Simulation summary

orthorhombic In<sub>4</sub>AuIrSr<sub>2</sub> (Amm2), neutral gold on the iridium site (Au<sub>Ir</sub>), 32-site supercell, all Δμ = 0 relative to the elemental phases | SevenNet-0 (machine-learned potential) | E<sub>form</sub> -0.4 eV